Computed values

Calculations on Ga17 In2 [No. 166] with r²SCAN yield a conventional cell volume (hexagonal axes, 57 atoms) of 1108 Å³ and a volume per atom of 19.44 Å³.
Calculations on NaNbSe2 [P63/mmc] with r²SCAN+rVV10 yield a conventional cell volume (8 atoms) of 161.2 Å³.
With GGA-PBE, we obtain for Ga3 Lu1 Te4 [No. 97] a conventional cell volume (16 atoms) of 428.2 Å³.
Calculations on C4 Ta3 Zr1 [No. 221] with PET-OMAD-S (machine-learned potential) yield a conventional cell volume (Z = 1) of 90.33 Å³ and a volume per atom of 11.29 Å³.
Calculations on Sc1 Te4 Tl2 Y1 [No. 10] with vdW-DF-cx yield a conventional cell volume (8 atoms) of 260.2 Å³.
With GGA-PBE, we obtain for L12 Pt3In [Pm-3m] a conventional cell volume of 66.25 Å³, a number of atoms in the cell of 4 and a volume per atom of 16.56 Å³.
With r²SCAN, we obtain for Al7 Co1 Cu2 [No. 128] a conventional cell volume of 571.2 Å³ and a number of atoms in the cell of 40.
Calculations on Rb2Ni5Se5 [I4/m] with r²SCAN yield a conventional cell volume (48 atoms) of 1060 Å³.